Simulation summary

BiGd₆O₁₂ (space group R3̄); r2SCAN; S_vib at 50 K: 34 J/(mol K); S_vib at 100 K: 122 J/(mol K); S_vib at 200 K: 302 J/(mol K); S_vib at 298 K: 448 J/(mol K); S_vib at 600 K: 747 J/(mol K); S_vib at 1000 K: 982 J/(mol K)
GaInS₂ (space group Pmn2₁); PBEsol; frequency of the lowest Γ-point optical mode (negative values denote imaginary frequencies): 52.02 cm^-1; average high-frequency dielectric constant: 10.10; orientation-averaged linear thermal expansion coefficient αL(300 K): 5.643 ppm/°C; Grüneisen parameter at 300 K: 0.260; heat capacity Cp at 300 K: 91.88 J/(mol K); entropy at 298.15 K: 129.88 J/(mol K)